Computed values

Calculations on Hf₃Co₂Cu [P4/mmm, no. 123] with r2SCAN meta-GGA yield a density of states within about 0.4 eV of the Fermi level of 0.861 states/eV per atom. With PET-OMAD-S (machine-learned potential), we obtain for Y₅ScGa₂O₂ [Amm2, no. 38] a volume of 20 Å³ per atom. With MACE-MPA-0 (machine-learned potential), we obtain for La2IrNi [R3m] (remark: doubtful: it includes the strain energy of another functional's geometry) an energy of formation of -0.5 eV per atom. With DFT (PBEsol), we obtain for Pb₃GeS₄ [Amm2, no. 38] (remark: doubtful) a hole mass (harmonic mean over directions) of 0.197 m_e. With r2SCAN meta-GGA, we obtain for Pb2UO2(PO4)2 [P-1] a field gradient Vzz (U) of 91.6 ×10²¹ V/m² and a field gradient's asymmetry (U) of 0.23. With r2SCAN meta-GGA, we obtain for a (1 1 1)-oriented surface of Hf₃Zn₃N [Fd-3m, no. 227] (3 Zn (out of Zn₃N) termination above Zn) a work function of 4.3 eV. With r2SCAN+U, we obtain for Ba₃Fe₂RuO₉ [P6₃mc, no. 186] a field gradient Vzz (Ru) of -6.64 ×10²¹ V/m², a field gradient's asymmetry (Ru) of 0.00, a quadrupole coupling size (Ru) of 73.8 MHz and a highest NQR line (Ru) of 22.1 MHz. With r2SCAN+rVV10, we obtain for the 189Os Mössbauer spectrum of RbOsHBr6 [P1] an isomer shift against a source of ¹⁸⁹Ir (Os) of 1.03 mm/s. Calculations on Rb₂AgSrCl₅ [Cmc2₁, no. 36] with r2SCAN+rVV10 shifted to the HSE06 gap yield an onset of direct absorption at 1 per μm of 4.69 eV, a calculated onset above band gap of 0.09 eV, an onset of direct absorption at 10 per μm of 6.84 eV, a direct absorption at 589 nm of 0.00 per μm and an efficiency of an ideal solar cell 0.5 μm thick by direct absorption of 0.0 %. With r2SCAN+rVV10, we obtain for HfSnSe₃ [Pnma, no. 62] (temperature: 300) a lattice thermal conductivity along c at 300 K by the Boltzmann equation in r2SCAN of 0.59 W/(m K). With DFT (PBEsol), we obtain for CoCrRhSe₄ [Cm, no. 8] (120° spiral magnetic order) a mean distance to the nearest neighbour of 2.398 Å. Calculations on CuTaO₃ [R-3, no. 148] with r2SCAN meta-GGA yield an electrons per atom (filled shells, Cu 3d) of 9.8, a band centre from the valence band top (filled shells, Cu 3d) of -0.56 eV, an electrons per atom (filled shells, Ta 5d) of 2.4, a band centre from the valence band top (filled shells, Ta 5d) of -6.28 eV, an electrons per atom (filled shells, O 2p) of 4.9 and a band centre from the valence band top (filled shells, O 2p) of -5.34 eV. Calculations on Ba₄LaPd₃O₁₂ [C2/m, no. 12] with r2SCAN meta-GGA yield an elastic constant (C46) of 7.2 GPa. With r2SCAN+rVV10 shifted to the HSE06 gap, we obtain for Ra₃Zr₂S₇ [I4/mmm, no. 139] a calculated onset above band gap of 0.28 eV, an onset of direct absorption at 10 per μm of 2.52 eV, a direct absorption at 589 nm of 1.4 per μm and an efficiency of an ideal solar cell 0.5 μm thick by direct absorption of 20.4 %. With r2SCAN meta-GGA, we obtain for Ag₄SnSb [P4mm, no. 99] a calculated band gap of 0.0 eV. With DFT (PBEsol), we obtain for the (10-10) surface of RhPd2In6 [P-3m1] (7.8 Å film) a work function of 4.2 eV. With r2SCAN meta-GGA, we obtain for Zn₂GeSiN₄ [I-4, no. 82] a volume of 11 Å³ per atom. With r2SCAN meta-GGA, we obtain for BaZn₁₁Al [C2/m, no. 12] an electrons per atom (filled shells, Ba 5p) of 6.0, a band centre from the Fermi level (filled shells, Ba 5p) of -13.17 eV, an electrons per atom (filled shells, Zn 3d) of 10, a band centre from the Fermi level (filled shells, Zn 3d) of -7.70 eV, an electrons per atom (filled shells, Al 3p) of 3.5 and a band centre from the Fermi level (filled shells, Al 3p) of -3.73 eV. With r2SCAN+rVV10 with HSE06 band edges, we obtain for a substitutional fluorine impurity at the selenium site (FSe) in Bi₃InSn₂Se₈ [C2/m, no. 12] (4i site, fractional coordinates 0.12, 0, 0.46, growth regime where this defect forms most readily) a formation energy with Fermi level at valence band top (charge +1) of 0.10 eV and a formation energy with Fermi level at valence band top (charge 0) of 0.75 eV. Calculations on Sr₂MgZn₃In₄ [P-4m2, no. 115] with r2SCAN meta-GGA yield a width of hyperbolic range of 0.00 eV and a mean interband ε2 from 800 to 2500 nm of 18. Calculations on the (230) surface of Ag2HgSnS4 [Pmn21] with r2SCAN+rVV10 yield a surface energy of 0.4 J/m². Calculations on a sulfur monovacancy (VS) in Mg₅CdS₆ [C2/m, no. 12] (8j site at (0.24, 0.17, 0.25), most favorable growth conditions for the defect) with r2SCAN with HSE06 band edges (remark: further charges may be stable) yield a formation energy with Fermi level in mid gap of 1.37 eV. Calculations on a (0 1 0)-oriented surface of YbNiC₂ [Amm2, no. 38] (4.5 Å slab) with DFT-LDA (remark: 4f levels left out) yield a surface ionization energy of 4.5 eV. With DFT (PBEsol), we obtain for a (11-20)-oriented surface of delta-Pd₂Al₃ (8.4 Å slab) a surface energy of 1.5 J/m². With r2SCAN meta-GGA, we obtain for a (1 1 2)-oriented surface of YbCuGa₃ [C2/m, no. 12] (Cu termination above Ga) an outer atoms move out from slab middle (Cu) of -0.26 Å. With HSEsol, we obtain for KCaICl4 [Imma] a volume of 32 Å³ per atom. Calculations on a germanium monovacancy (VGe) in lithium orthogermanate [Cmcm, no. 63] (defect formation energy minimized over growth conditions) with r2SCAN with HSE06 band edges (remark: further charges may be stable) yield a formation energy with Fermi level in mid gap of 4.13 eV. With r2SCAN meta-GGA, we obtain for BaYAuS₃ [Cmcm, no. 63] a calculated band gap of 1.9 eV. Calculations on Y7Mn8SbTe8O48 [P-1] with HSE06 hybrid DFT yield a density of 5.53 g/cm³ and an energy above competing phases of 23 meV/atom. With r2SCAN meta-GGA, we obtain for Sc3Mg3CuGe2 [P-62m] a colour CIELAB (L*) of 80, a colour CIELAB (a*) of -1, a colour CIELAB (b*) of 2 and a colour CIELAB (C*) of 2. Calculations on ScZrTi₂P₂ [I4mm, no. 107] with DFT (PBEsol) yield a density of states within about 0.2 eV of the Fermi level of 0.715 states/eV per atom, a shear modulus (Hill average) of 86.58 GPa, a Young's modulus (Hill average) of 216.1 GPa, an elastic constant C11 of 216.3 GPa, an elastic constant C12 of 125.2 GPa and an elastic constant C13 of 76.23 GPa. With r2SCAN+rVV10, we obtain for tetragonal Zr₃Te (110)/rhombohedral NaInSe₂ (10-14) a shortest distance across of 2.58 Å and an interface dipole of 0.00 eV.